{"formula": "PdTeSe", "sg": "P3m1, trigonal", "xc": "r²SCAN", "cell volume V (3 atoms) [Å³]": 67.63, "volume per atom [Å³]": 22.54}
{"formula": "CaAg2S2", "sg": "I4_1/amd, tetragonal", "xc": "r²SCAN+rVV10", "cell volume V [Å³]": 421.6, "number of formula units Z": 4}
{"formula": "Ti2Bi", "sg": "I4/mmm", "xc": "GGA-PBEsol", "cell volume V [Å³]": 237.0, "number of atoms in the cell": 12, "volume per atom [Å³]": 19.75}
{"formula": "Ba4Tl3InBiAs3", "sg": "Cm, monoclinic", "xc": "GGA-PBEsol", "cell volume V [Å³]": 818.0, "number of atoms in the cell": 24}
{"formula": "AuCuSn2", "sg": "P-3m1", "xc": "MACE-MPA-0 (machine-learned potential)", "cell volume V [Å³]": 86.10, "number of formula units Z": 1, "volume per atom [Å³]": 21.52}
{"formula": "SrMgGa4", "sg": "P-6m2, hexagonal", "xc": "PET-OMat-S (machine-learned potential)", "cell volume V [Å³]": 130.8, "number of atoms in the cell": 6}
{"formula": "Hf5Ir3", "sg": "P6_3/mcm, hexagonal", "xc": "r²SCAN", "cell volume V [Å³]": 300.6, "number of formula units Z": 2}
{"formula": "LaHgHfAs3", "sg": "P2_1/m, monoclinic", "xc": "optB88-vdW", "cell volume V [Å³]": 287.7, "number of formula units Z": 2, "volume per atom [Å³]": 23.98}
{"formula": "Li3Ni2OsO6", "sg": "C2/m", "xc": "r²SCAN", "cell volume V [Å³]": 217.9, "number of atoms in the cell": 24, "volume per atom [Å³]": 9.080}
{"formula": "Cs4Ga2Se5", "sg": "P-1, triclinic", "xc": "r²SCAN+rVV10", "cell volume V (22 atoms) [Å³]": 779.7, "volume per atom [Å³]": 35.44}
{"formula": "SnGeS3", "sg": "P2_1/c, monoclinic", "xc": "BEEF-vdW", "cell volume V [Å³]": 568.8, "number of formula units Z": 4}
{"formula": "AuHgGa2", "sg": "Cmcm, orthorhombic", "xc": "HSE", "cell volume V (Z = 4) [Å³]": 316.2}